r2SCAN gives Sr₅Bi₃O₁₂ in P-1, No. 2 a conventional cell volume of 309.0 Å³ and a number of formula units Z of 1.